DFT results

Ge4O7F (space group Imm2, orthorhombic) by r2SCAN meta-GGA => ΔR between polarizations at 555 nm 2 points